Q: What does r²SCAN give for HfScY [Cmcm, #63]?
A: The reflection dip wavelength λ<sub>dip</sub> is 700 nm and the R at the reflectance dip is 53 %.